First-principles data

Within the bands' velocities (r2SCAN, with PBEsol's spin-orbit correction), the Hf-V-Ir compound HfVIr [Cmcm] (spin-orbit: if heavy) is found to have a Drude plasma frequency from r2SCAN, SOC-corrected where applicable of 2.33 eV.